Computed values

cubic Y2AuIn in Fm-3m | DFT (r2SCAN) | volume of the conventional unit cell 399.8 Å³ | number of formula units Z 4
antiperovskite Ti3TlC | DFT (r2SCAN) | unit cell volume (Z = 1) 76.35 Å³ | volume per atom 15.27 Å³
hexagonal BaCo5Ga6 in P6/mmm | DFT (r2SCAN) | conventional cell volume 197.8 Å³ | number of formula units Z 1 | volume per atom 16.48 Å³
hexagonal niobium(II) sulfide in P-6m2 | r2SCAN+rVV10 | volume of the conventional unit cell 31.02 Å³ | number of formula units Z 1
Nb9Se in Cmcm | DFT (r2SCAN) | cell volume V 718.0 Å³ | number of formula units Z 4
monoclinic Sr2MgCl6 in C2/m | r2SCAN+D3(BJ) | volume of the unit cell (18 atoms) 445.1 Å³
hexagonal AcPd2In3 in P6/mmm | DFT (PBE) | volume of the conventional unit cell (Z = 1) 140.8 Å³ | volume per atom 23.46 Å³
trigonal tellurium in P3121 | DFT (PBEsol) | conventional cell volume (3 atoms) 96.09 Å³ | volume per atom 32.03 Å³